First-principles data

cesium lead iodide dibromide (CsPbIBr2) (Cmc21, #36); PBEsol; volume of the unit cell 797.8 Å³; number of atoms in the cell 20